Formula, Symmetry, Theory, Result
A15 niobium-three-tin, "Pm-3n, no. 223", r2SCAN, volume of the unit cell (8 atoms) 149.2 Å³
hexagonal gallium monotelluride, -, PBE+D3(BJ), volume of the unit cell (Z = 4) 239.1 Å³
BiLaO3, R3c, PBEsol, "volume of the unit cell (hexagonal axes, Z = 6) 499.1 Å³"
La2GeBr2, "C2/m, no. 12", r2SCAN+D3(BJ), volume of the unit cell (Z = 2) 334.3 Å³